| crystal | space group | method | bulk resistivity at room temperature [μΩ cm] |
|---|---|---|---|
| hexagonal C₄Mo₃W | No. 187 | GGA-PBEsol | 8.4 |
| NaPt3B | P6/mmm | r²SCAN | 8.0 |
| hexagonal KNa₂ | No. 194 | r²SCAN | 10.1 |
| Dy2Pd2In | P4/mbm | r²SCAN | 34.0 |